DFT results

As2 Mo1 V1 in Pmc2_1, orthorhombic by r2SCAN => electrons per atom (filled shells, As 4p) 3.6, band centre from the Fermi level (filled shells, As 4p) -4.04 eV